tetragonal Be$_{4}$Pd$_{2}$Se$_{5}$S (space group P-4m2) was studied in r²SCAN, from the elastic constants, where its longitudinal sound speed of a polycrystal equals 4.98 km/s, its shear sound speed of a polycrystal equals 2.47 km/s and its Debye temperature from the elastic constants equals 308 K.